Q: What does DFT (r2SCAN) give for MoNi intermetallic (space group P2<sub>1</sub>/m)?
A: The imaginary part of the interband dielectric function at 3 eV is 28 and the imaginary part of the interband dielectric function at 5 eV is 12.

Q: What does DFT (r2SCAN) give for VRh<sub>3</sub> intermetallic (space group P6<sub>3</sub>/mmc)?
A: The imaginary part of the interband dielectric function at 0.5 eV is 52, the imaginary part of the interband dielectric function at 0.75 eV is 46, the imaginary part of the interband dielectric function at 1 eV is 42, the imaginary part of the interband dielectric function at 1.25 eV is 45, the imaginary part of the interband dielectric function at 1.5 eV is 63 and the imaginary part of the interband dielectric function at 2 eV is 75.

Q: What does DFT (r2SCAN) give for Zr3Ni (space group Pnma)?
A: The imaginary part of the interband dielectric function at 3 eV is 15 and the imaginary part of the interband dielectric function at 5 eV is 8.7.

Task: estimate the r2SCAN+rVV10 result for La4AsS3 (space group Pm-3m).
Answer: imaginary part of the interband dielectric function at 3 eV 3.2 and imaginary part of the interband dielectric function at 5 eV 5.0

Q: What does DFT (r2SCAN) give for YCuAg2 (space group Cmcm)?
A: The imaginary part of the interband dielectric function at 3 eV is 9.1 and the imaginary part of the interband dielectric function at 5 eV is 5.0.

Task: estimate the r2SCAN+rVV10 result for Sc2ZrTe4 (space group C2/m).
Answer: imaginary part of the interband dielectric function at 0.5 eV 30, imaginary part of the interband dielectric function at 0.75 eV 21, imaginary part of the interband dielectric function at 1 eV 15, imaginary part of the interband dielectric function at 1.25 eV 10, imaginary part of the interband dielectric function at 1.5 eV 7.4 and imaginary part of the interband dielectric function at 2 eV 7.4

Q: What does DFT (r2SCAN) give for VNiPt<sub>2</sub> intermetallic (space group I4/mmm)?
A: The imaginary part of the interband dielectric function at 3 eV is 23 and the imaginary part of the interband dielectric function at 5 eV is 7.1.

Q: What does DFT (r2SCAN) give for HfRhGa<sub>4</sub> intermetallic (space group Cmcm)?
A: The imaginary part of the interband dielectric function at 0.5 eV is 52, the imaginary part of the interband dielectric function at 0.75 eV is 46, the imaginary part of the interband dielectric function at 1 eV is 34, the imaginary part of the interband dielectric function at 1.25 eV is 31, the imaginary part of the interband dielectric function at 1.5 eV is 31 and the imaginary part of the interband dielectric function at 2 eV is 28.

Q: What does DFT (r2SCAN) give for Sc6PtZn5 (space group Cmmm)?
A: The imaginary part of the interband dielectric function at 0.5 eV is 49, the imaginary part of the interband dielectric function at 0.75 eV is 22, the imaginary part of the interband dielectric function at 1 eV is 21, the imaginary part of the interband dielectric function at 1.25 eV is 18, the imaginary part of the interband dielectric function at 1.5 eV is 19 and the imaginary part of the interband dielectric function at 2 eV is 15.

Q: What does DFT (r2SCAN) give for tantalum aluminum carbide (Ta<sub>3</sub>AlC) (space group Cmcm)?
A: The imaginary part of the interband dielectric function at 0.5 eV is 42, the imaginary part of the interband dielectric function at 0.75 eV is 35, the imaginary part of the interband dielectric function at 1 eV is 31, the imaginary part of the interband dielectric function at 1.25 eV is 28, the imaginary part of the interband dielectric function at 1.5 eV is 28 and the imaginary part of the interband dielectric function at 2 eV is 21.

Q: What does DFT (r2SCAN) give for CaIrPtGe2 (space group P4/nmm)?
A: The imaginary part of the interband dielectric function at 0.5 eV is 32, the imaginary part of the interband dielectric function at 0.75 eV is 48, the imaginary part of the interband dielectric function at 1 eV is 30, the imaginary part of the interband dielectric function at 1.25 eV is 24, the imaginary part of the interband dielectric function at 1.5 eV is 30 and the imaginary part of the interband dielectric function at 2 eV is 17.

Task: estimate the DFT (r2SCAN) result for TaNiIr intermetallic (space group Cmcm).
Answer: imaginary part of the interband dielectric function at 3 eV 19 and imaginary part of the interband dielectric function at 5 eV 13

Q: What does DFT (r2SCAN) give for BaZn<sub>2</sub> intermetallic (space group Imma)?
A: The imaginary part of the interband dielectric function at 3 eV is 11 and the imaginary part of the interband dielectric function at 5 eV is 3.8.

Task: estimate the DFT (r2SCAN) result for LaAuIn intermetallic (space group Pnma).
Answer: imaginary part of the interband dielectric function at 0.5 eV 36, imaginary part of the interband dielectric function at 0.75 eV 41, imaginary part of the interband dielectric function at 1 eV 32, imaginary part of the interband dielectric function at 1.25 eV 26, imaginary part of the interband dielectric function at 1.5 eV 20 and imaginary part of the interband dielectric function at 2 eV 21

Q: What does DFT (r2SCAN) give for Mn<sub>2</sub>WAl intermetallic (space group Fm-3m)?
A: The imaginary part of the interband dielectric function at 3 eV is 21 and the imaginary part of the interband dielectric function at 5 eV is 11.

Task: estimate the DFT (r2SCAN) result for Co<sub>2</sub>Zn intermetallic (space group I4/mmm).
Answer: imaginary part of the interband dielectric function at 3 eV 9.8 and imaginary part of the interband dielectric function at 5 eV 7.0

Task: estimate the DFT (r2SCAN) result for LaNiCuGa<sub>5</sub> intermetallic (space group Imm2).
Answer: imaginary part of the interband dielectric function at 0.5 eV 58, imaginary part of the interband dielectric function at 0.75 eV 38, imaginary part of the interband dielectric function at 1 eV 31, imaginary part of the interband dielectric function at 1.25 eV 26, imaginary part of the interband dielectric function at 1.5 eV 32 and imaginary part of the interband dielectric function at 2 eV 28

Task: estimate the DFT (r2SCAN) result for Ca<sub>3</sub>IrIn intermetallic (space group Fmmm).
Answer: imaginary part of the interband dielectric function at 3 eV 6.7 and imaginary part of the interband dielectric function at 5 eV 5.8

Q: What does DFT (r2SCAN) give for HfPd<sub>5</sub>Cu<sub>2</sub> intermetallic (space group I4/mmm)?
A: The imaginary part of the interband dielectric function at 0.5 eV is 19, the imaginary part of the interband dielectric function at 0.75 eV is 35, the imaginary part of the interband dielectric function at 1 eV is 61, the imaginary part of the interband dielectric function at 1.25 eV is 52, the imaginary part of the interband dielectric function at 1.5 eV is 33 and the imaginary part of the interband dielectric function at 2 eV is 29.

Task: estimate the DFT (r2SCAN) result for scandium rhodium beryllium boride (Sc<sub>2</sub>Rh<sub>5</sub>BeB<sub>2</sub>) (space group P4/mbm).
Answer: imaginary part of the interband dielectric function at 3 eV 15 and imaginary part of the interband dielectric function at 5 eV 11

Q: What does r2SCAN+rVV10 give for La6YS8 (space group Fm-3m)?
A: The imaginary part of the interband dielectric function at 3 eV is 1.4 and the imaginary part of the interband dielectric function at 5 eV is 4.5.

Task: estimate the DFT (r2SCAN) result for Y5Rh2Ag (space group I4/mcm).
Answer: imaginary part of the interband dielectric function at 0.5 eV 65, imaginary part of the interband dielectric function at 0.75 eV 51, imaginary part of the interband dielectric function at 1 eV 45, imaginary part of the interband dielectric function at 1.25 eV 33, imaginary part of the interband dielectric function at 1.5 eV 23 and imaginary part of the interband dielectric function at 2 eV 16

Task: estimate the DFT (r2SCAN) result for Mg<sub>5</sub>AgZn<sub>4</sub> intermetallic (space group P4/mmm).
Answer: imaginary part of the interband dielectric function at 3 eV 5.3 and imaginary part of the interband dielectric function at 5 eV 1.4

Task: estimate the DFT (r2SCAN) result for B2 MgSc (space group Pm-3m).
Answer: imaginary part of the interband dielectric function at 0.5 eV 31, imaginary part of the interband dielectric function at 0.75 eV 21, imaginary part of the interband dielectric function at 1 eV 15, imaginary part of the interband dielectric function at 1.25 eV 19, imaginary part of the interband dielectric function at 1.5 eV 21 and imaginary part of the interband dielectric function at 2 eV 17

Task: estimate the DFT (r2SCAN) result for Sc<sub>4</sub>AgAl<sub>3</sub> intermetallic (space group I4/mmm).
Answer: imaginary part of the interband dielectric function at 0.5 eV 18, imaginary part of the interband dielectric function at 0.75 eV 12, imaginary part of the interband dielectric function at 1 eV 17, imaginary part of the interband dielectric function at 1.25 eV 26, imaginary part of the interband dielectric function at 1.5 eV 33 and imaginary part of the interband dielectric function at 2 eV 21

Task: estimate the DFT (r2SCAN) result for strontium scandium platinum phosphide (Sr<sub>2</sub>ScPt<sub>7</sub>P<sub>3</sub>) (space group I-4m2).
Answer: imaginary part of the interband dielectric function at 3 eV 12 and imaginary part of the interband dielectric function at 5 eV 7.6

Q: What does DFT (r2SCAN) give for Y3Ni4In7 (space group C2/m)?
A: The imaginary part of the interband dielectric function at 0.5 eV is 84, the imaginary part of the interband dielectric function at 0.75 eV is 61, the imaginary part of the interband dielectric function at 1 eV is 41, the imaginary part of the interband dielectric function at 1.25 eV is 32, the imaginary part of the interband dielectric function at 1.5 eV is 27 and the imaginary part of the interband dielectric function at 2 eV is 14.

Q: What does DFT (r2SCAN) give for BaCa2LaAu4 (space group R-3m)?
A: The imaginary part of the interband dielectric function at 0.5 eV is 51, the imaginary part of the interband dielectric function at 0.75 eV is 37, the imaginary part of the interband dielectric function at 1 eV is 23, the imaginary part of the interband dielectric function at 1.25 eV is 19, the imaginary part of the interband dielectric function at 1.5 eV is 13 and the imaginary part of the interband dielectric function at 2 eV is 6.2.

Task: estimate the DFT (r2SCAN) result for Rh<sub>2</sub>ZrAl intermetallic (space group I4/mmm).
Answer: imaginary part of the interband dielectric function at 3 eV 15 and imaginary part of the interband dielectric function at 5 eV 13

Task: estimate the DFT (r2SCAN) result for La<sub>6</sub>Pd<sub>5</sub>Pt intermetallic (space group Immm).
Answer: imaginary part of the interband dielectric function at 3 eV 8.5 and imaginary part of the interband dielectric function at 5 eV 11

Q: What does DFT (r2SCAN) give for Mg<sub>6</sub>ZnAl intermetallic (space group P-6m2)?
A: The imaginary part of the interband dielectric function at 0.5 eV is 142, the imaginary part of the interband dielectric function at 0.75 eV is 110, the imaginary part of the interband dielectric function at 1 eV is 92, the imaginary part of the interband dielectric function at 1.25 eV is 48, the imaginary part of the interband dielectric function at 1.5 eV is 32 and the imaginary part of the interband dielectric function at 2 eV is 16.

Task: estimate the DFT (r2SCAN) result for strontium rhodium platinum arsenide (Sr<sub>2</sub>Rh<sub>3</sub>PtAs<sub>4</sub>) (space group P-4m2).
Answer: imaginary part of the interband dielectric function at 0.5 eV 56, imaginary part of the interband dielectric function at 0.75 eV 38, imaginary part of the interband dielectric function at 1 eV 26, imaginary part of the interband dielectric function at 1.25 eV 26, imaginary part of the interband dielectric function at 1.5 eV 18 and imaginary part of the interband dielectric function at 2 eV 9.2